Simulation summary

| compound | symmetry | system | functional | remark | result |
|---|---|---|---|---|---|
| rhombohedral LaSb5O12(10-14)/orthorhombic Y3TaO7(100) stack | - | - | r²SCAN+rVV10 with HSE06 band edges | - | valence offset (film less substrate) 0.31 eV; conduction offset (film less substrate) -0.05 eV |
| Ag1 Ga1 Y2 | Fm-3m, no. 225 | - | r2SCAN | - | net magnetic moment 0.00 μB per atom |
| aluminum oxybromide | Pca2_1, no. 29 | - | r²SCAN+rVV10 shifted to the HSE06 gap | - | refractive index at long wavelengths 1.73; electronic permittivity 3.00; refractive index at 589 nm 1.76; birefringence at long wavelengths 0.115; birefringence at 589 nm 0.123; Abbe number 41 |
| Ni2 Zn3 | R-3m, no. 166 | - | r2SCAN | - | absorption of a small sphere in water (400 to 700 nm) 19 μm²/μm³; absorption of a small sphere in water (700 to 1350 nm) 5.2 μm²/μm³ |
| Tl2AsHS4 | P1 | - | r²SCAN+rVV10 | - | electron mass (at 15° from [110]) 0.70 m_e; electron mass (at 12° from [1−1−1]) 0.76 m_e; electron mass (at 20° from [101]) 1.3 m_e |
| In4TeSe2S | Pm | neutral In-on-Te antisite (site 1 of 2), 32-atom cell, from the pure elements | r²SCAN+D3(BJ)-ATM | - | formation energy 2.36 eV |
| Bi1 Cs1 S1 Se1 | R3m, no. 160 | - | r²SCAN + SOC | - | valence spin splitting 73 meV; conduction spin splitting 0.00 meV; conduction spin splitting coefficient α 0.12 eV Å |
| Au1 I2 K5 O2 | Pbam, no. 55 | - | r²SCAN+rVV10 | - | field gradient Vzz (O) 10.8 ×10²¹ V/m²; field gradient's asymmetry (O) 0.03; quadrupole coupling size (O) 6.71 MHz; highest NQR line (O) 2.01 MHz; field gradient Vzz (I) 2.58 ×10²¹ V/m²; field gradient's asymmetry (I) 0.08 |
| Al1 Mg14 Zn1 | P4/mmm, no. 123 | - | r2SCAN | - | quadrupole coupling size (Al) 1.33 MHz; highest NQR line (Al) 0.398 MHz |
| Sc6InS3 | P21/m | (001) surface, ending in In over Sc and, on the other side, ending in Sc over S | r2SCAN | - | mean surface energy 1.16 J/m²; mean tensile surface stress averaged over directions 0.5 N/m |
| C1 Cr1 Mo1 | P2_1/c, no. 14 | - | r2SCAN | - | shear modulus 123 GPa; Young's modulus 309 GPa |
| N5 Nb2 Ta1 | Cmc2_1, no. 36 | - | PBEsol | - | longitudinal speed of sound in a polycrystal 7.154 km/s; transverse speed of sound in a polycrystal 3.618 km/s; elastic Debye temperature 518.1 K |
| Hf1 N2 V2 | Immm, no. 71 | in the HfTi2N2 lattice | PBEsol+DMFT | - | largest lasting moment of a d shell in the paramagnet 0.371 μB; largest instantaneous moment of a d shell 1.846 μB; mass enhancement of the quasiparticles 1.407 |
| Ba3 Cl10 Pb2 | R-3m, no. 166 | - | r²SCAN+rVV10 | - | mean Bader basin volume (Ba) 26.2 Å³; mean Bader basin volume (Pb) 23.9 Å³; mean Bader basin volume (Cl) 31.6 Å³ |
| monoclinic Fe4Al13 | - | - | r²SCAN+D4 | - | spin moment of Fe 1.26 μB |
| Al5 Fe4 Ni1 | P4/mmm, no. 123 | - | MACE-MPA-0 (machine-learned potential) | - | formation energy -0.40 eV per atom |
| Ge2 Sr2 Zn1 | C2/m, no. 12 | - | r2SCAN | - | states at the Fermi level per eV per atom of its element (Sr 4d) 0.070; states at the Fermi level per eV per atom of its element (Zn 3d) 0.002; states at the Fermi level per eV per atom of its element (Ge 4s) 0.014; states at the Fermi level per eV per atom of its element (Ge 4p) 0.054 |
| CaHfWO6 | P-31c | at 600 K | r2SCAN | - | frequency below which heat is carried in 100 nm grains (50%) 77 cm-1; frequency below which heat is carried in 100 nm grains (90%) 231 cm-1 |
| Cu1 Ni2 Rh1 | Cm, no. 8 | - | r2SCAN | - | mean Bader basin volume (Ni) 10.8 Å³; mean Bader basin volume (Rh) 14.5 Å³; mean Bader basin volume (Cu) 10.8 Å³ |
| As3 Ge1 La6 S2 | C2/m, no. 12 | - | r²SCAN+rVV10 | - | elastic constant (C44) 69.7 GPa; elastic constant (C55) 36.5 GPa; elastic constant (C66) 32.7 GPa; elastic constant (C15) 18.3 GPa; elastic constant (C25) -9.1 GPa; elastic constant (C35) -7.4 GPa |
| Pb1 S2 Ta1 | P6_3/mmc, no. 194 | - | r2SCAN | - | formation energy -1.01 eV per atom |
| t-zirconia | - | sodium at an interstitial site | DD-RSH-CAM | further charges may be stable | zero phonon line (hole capture at charge 0) 6.07 eV; relaxation energy (hole capture at charge 0) 0.94 eV; mean phonon energy (hole capture at charge 0) 72 meV; lower bound on the Huang Rhys factor (hole capture at charge 0) 13.0; classical barrier to nonradiative capture (hole capture at charge 0) 7.01 eV; emission peak if radiative (hole capture at charge 0) 5.13 eV |
| C13H9ClCu2N4 | P-1, no. 2 | - | r²SCAN+rVV10 | - | hole mass (at 7° from [011]) 11 m_e; hole mass (at 10° from [01−1]) 29 m_e |
| MoNi4 | I4/m | - | r2SCAN | - | formation energy -0.04 eV per atom |
| Cr1 Mo1 O6 Sr2 | P2_1/c, no. 14 | - | r²SCAN+U | - | nearest neighbours (Mo–O) 1.92 Å; nearest neighbours (Cr–O) 1.95 Å; nearest neighbours (Sr–O) 2.59 Å |
| Co4 Ga1 Ni8 Zn3 | P4/mmm, no. 123 | - | r2SCAN | - | volume 11.2 Å³ per atom |
| Ca1 O5 Ru2 | P2_1/c, no. 14 | - | r2SCAN | - | volume 10.8 Å³ per atom |
| Co3 N1 Ni1 | Pm-3m, no. 221 | - | r2SCAN | - | field gradient Vzz (Co) -0.64 ×10²¹ V/m²; field gradient's asymmetry (Co) 0.00; quadrupole coupling size (Co) 6.50 MHz; highest NQR line (Co) 1.39 MHz; field gradient Vzz (Ni) 0.00 ×10²¹ V/m²; field gradient Vzz (N) 0.00 ×10²¹ V/m² |
| SnSiGe2 | Amm2 | neutral Sn vacancy (next to 4 Ge), 32-atom cell | PBEsol | doubtful: the cell, or its vacuum, may be too small for this result | calculated gap between filled and empty levels 0.000 eV |
| marcasite-type osmium ditelluride | - | temperature: 300, bands: hse06, carriers: electrons, doping: 19 | strained cells' levels (r²SCAN, without spin-orbit coupling) | - | electrons' deformation potential 2.5 eV |
| La1 Na1 O4 V1 | P4/nmm, no. 129 | -2.25% axial strain along [001] at fixed cross-section | HSE12 | not the ground state | net magnetic moment 0.14 μB per atom |
| Co1 Ni6 Zn1 | P4/mmm, no. 123 | - | r2SCAN | - | states at the Fermi level per eV per atom of its element (Co 3d) 1.28; states at the Fermi level per eV per atom of its element (Ni 3d) 0.57; states at the Fermi level per eV per atom of its element (Zn 3d) 0.012 |